Computed values

compound & space group & case & method & remark & result \\
\hline
KPSSe$_2$ & Immm & - & HSE & - & density 2.822 g/cm³; mean distance to the nearest neighbour 2.423 Å; lattice constant a 7.302 Å; lattice constant b 8.853 Å; lattice constant c 9.470 Å; mean distance from the K site to its 10 nearest neighbours 3.720 Å \\
non-crystalline 57.1ZnO·16.1In$_2$O$_3$·18.6ZrO$_2$·8.1Ga$_2$O$_3$ & - & - & r²SCAN+rVV10 & a learned potential made the glass & electronic dielectric constant 4.22; static dielectric constant 17.4 \\
RbNaCo2Cl8 & P1 & - & r²SCAN+U+rVV10 & - & formation energy -1.20 eV per atom \\
monoclinic Ga$_2$O$_3$ & - & In substitutional on Ga adjacent to a Ti substitutional on Ga (In$_{\mathrm{Ga}}$–Ti$_{\mathrm{Ga}}$) & HSE & - & binding energy (positive if they attract) (Fermi level at the host's own trapped hole's level) 0.03 eV; binding energy (positive if they attract) (Fermi level at mid-gap) 0.03 eV; binding energy (positive if they attract) (Fermi level at the conduction band's bottom) 0.01 eV; binding energy (positive if they attract) (between neutral defects) 0.01 eV \\
Fm-3m Al(100) on R-3m KNdS2(10-14) & - & - & r²SCAN+rVV10 & this method failed a lab check: work of separation & work of separation 0.60 J/m² \\
PtGeSe & Pca21 & F on Se's site, in the growth that favours it most & r²SCAN with HSE06 band edges & further charges may be stable & formation energy with Fermi level in mid gap 0.70 eV \\
SiO$_2$ & I$\bar{4}$2d & - & diffusion Monte Carlo on cohesion (with LDA's fixed nodes, against r²SCAN) & - & correction by diffusion Monte Carlo to the cohesive energy 0.04 eV per atom \\
NaCuSe & P$\bar{6}$m2 & - & vdW-DF & - & shear modulus (Hill average) 15.99 GPa; Young's modulus (Hill average) 41.80 GPa; elastic constant C11 95.95 GPa; elastic constant C12 48.27 GPa; elastic constant C13 7.27 GPa; elastic constant C33 46.32 GPa \\
CuTeSeCl & P2$_1$/c & freestanding sheet, 1 layer & r²SCAN+D4 & - & cleavage energy 0.31 J/m² \\
Sc$_2$CuAl$_3$ & R$\bar{3}$m & - & r²SCAN & - & shear modulus 72 GPa; Young's modulus 175 GPa \\
Tl$_2$SrUSe$_4$ & P2/m & - & r²SCAN+rVV10 & - & electron density of states mass 2.3 m_e; effective density of conduction states at 300 K 9e+19 per cm³; distance to the next conduction band of its spin 0.18 eV; hole mass 2.1 m_e; hole density of states mass 3.2 m_e; effective density of valence states at 300 K 1.5e+20 per cm³ \\
Y$_3$Rh$_9$Sn$_3$Si$_2$ & P$\bar{6}$2m & - & HSE06+SOC & - & undoped Seebeck coefficient (a, 300 K) 6 μV/K; undoped Seebeck coefficient (a, 600 K) 5 μV/K; undoped Seebeck coefficient (a, 900 K) 6 μV/K; undoped Seebeck coefficient (c, 300 K) -8 μV/K; undoped Seebeck coefficient (c, 600 K) -13 μV/K; undoped Seebeck coefficient (c, 900 K) -16 μV/K \\
SrMg$_2$As$_2$(10$\bar{1}$1) on top of BaMoO$_4$(101) & - & - & r²SCAN+rVV10 with HSE06 band edges & - & valence offset (film less substrate) 3.83 eV; conduction offset (film less substrate) 0.17 eV \\
TiNiCo$_5$ & P4/mmm & - & EAM (force field) & doubtful: it relaxed to a cell whose proportions differ from the given one's by over 8%; without LO-TO splitting & highest zone-center phonon frequency 333 cm⁻¹ \\
CaLaBr$_4$ & C2/c & - & r²SCAN+rVV10 & - & daylight through a 10 nm film 82 %; width of hyperbolic range 0.83 eV; mean interband ε2 from 800 to 2500 nm 0.76 \\
I-Cu$_2$WSe$_4$ & - & temperature: 900, bands: hse06, carriers: electrons, doping: 19 & perturbation theory (r²SCAN) & - & electronic permittivity, as AMSET was given it 7.3 \\
CsKBiO3 & C2/c & - & r²SCAN & - & mean Bader basin volume (Cs) 37.3 Å³; mean Bader basin volume (K) 19.9 Å³; mean Bader basin volume (Bi) 18.7 Å³; mean Bader basin volume (O) 18.6 Å³ \\
AuSiAs & C2 & - & r²SCAN & - & elastic constant (C46) -13.4 GPa \\
Cs$_2$P$_2$S$_6$ & Immm & - & r²SCAN+rVV10 & - & mean electron effective mass 1.30 electron masses \\
Zn$_3$TeSe$_2$ & Cc & Te-on-Zn antisite defect (Te$_{\mathrm{Zn}}$), site 4a at 0.03 0.41 0.02 & HSE & - & transition level above valence band (+2/+1) 0.35 eV; transition level below conduction band (+2/+1) 1.92 eV; transition level above valence band (+1/0) 0.93 eV; transition level below conduction band (+1/0) 1.34 eV; transition level above valence band (0/-1) 1.65 eV; transition level below conduction band (0/-1) 0.62 eV \\
LaAg$_3$Zn$_2$ & P6/mmm & spin-orbit: if heavy & r²SCAN with the coupling to phonons & - & Sommerfeld coefficient γ in r2SCAN, with any correction for spin-orbit coupling 11.51 mJ/(mol K²) \\
Cu$_2$Ga$_2$Te$_3$S (1 1 $\bar{1}$) surface & C2 & - & r²SCAN+rVV10 & - & surface energy 0.50 J/m² \\
C11H17N5S2 & P-1 & - & r²SCAN+rVV10 & - & formation energy -0.02 eV per atom \\
Li$_4$Au$_2$InAl & P$\bar{4}$m2 & - & r²SCAN & - & states at the Fermi level per eV per atom of its element (Au 5d) 0.089; states at the Fermi level per eV per atom of its element (In 5s) 0.056; states at the Fermi level per eV per atom of its element (In 5p) 0.78; states at the Fermi level per eV per atom of its element (Al 3p) 0.72 \\
CdScAlSe$_3$Te & P1 & - & MACE-MPA-0 (machine-learned potential) & - & formation energy -0.91 eV per atom \\
YZr$_4$N$_4$ (0 0 1) surface & I4/m & 6.8 Å film & WC & - & work function 1.96 eV \\
BaSrRu$_2$O$_6$ & P6$_3$/mmc & - & GGA-PBEsol & - & density of states within about 0.4 eV of the Fermi level 0.599 states/eV per atom \\
RbCr$_3$S$_3$ & P6$_3$/m & - & r²SCAN shifted to the HSE06 gap & - & theoretical onset above band gap 0.01 eV; onset of direct absorption at 10 per μm 2.14 eV; efficiency of an ideal solar cell 0.5 μm thick by direct absorption 25.3 % \\
SrSO$_4$ & P2$_1$/c & - & HSE & - & theoretical band gap 8.02 eV \\
Ba$_2$InGa$_3$Ge$_4$ & P$\bar{4}$m2 & - & r²SCAN & - & plasma frequency 5.34 eV; rms Fermi velocity 9.05 ×10⁵ m/s; resistivity times mean free path 17.3 ×10⁻¹⁶ Ω m²; lowest plasma frequency 1.32 eV; highest plasma frequency 6.47 eV; resistivity times mean free path along best axis 12.0 ×10⁻¹⁶ Ω m² \\
CuBr(110) on top of InGaP$_2$(100) [zincblende (110)], coincidence cell 3 & - & - & r²SCAN+rVV10 with dielectric-dependent hybrid r²SCAN band edges & this method missed its lab check & valence offset (film less substrate) -0.03 eV; conduction offset (film less substrate) 0.75 eV \\
Lu$_2$Mn$_3$NiGe$_4$ & C222 & - & GGA-PBEsol & - & volume 15.5 Å³ per atom \\